Calculated properties

Ca<sub>2</sub>B<sub>6</sub>O<sub>11</sub> (P2<sub>1</sub>/c) | r²SCAN | E<sub>form</sub> -2.86 eV per atom [lab value: Ca2B6O11 (phase not stated): formation enthalpy -1290 kcal/mol, or -2.944 eV/atom (single crystal, 298 K)]
LiAgPtSn (F-43m) | GGA-PBEsol | E<sub>form</sub> -0.44 eV per atom
Fe<sub>6</sub>RhPd<sub>12</sub> (R-3) | r²SCAN | E<sub>form</sub> -0.10 eV per atom
BaRuN<sub>3</sub> (Cmcm) | TM (remark: doubtful: it includes the strain energy of another functional's geometry) | E<sub>form</sub> -0.25 eV per atom
Ti2Bi (I4/mmm) | r²SCAN+rVV10 | E<sub>form</sub> -0.24 eV per atom
KLi<sub>2</sub>As (Pmmn) | r²SCAN | E<sub>form</sub> -0.72 eV per atom
Sn<sub>2</sub>TeO<sub>6</sub> (P-31m) | r²SCAN+D3(BJ) | E<sub>form</sub> -1.35 eV per atom
RbAlSn<sub>2</sub>Ge<sub>3</sub> (P4<sub>2</sub>/mmc) | r²SCAN | E<sub>form</sub> -0.07 eV per atom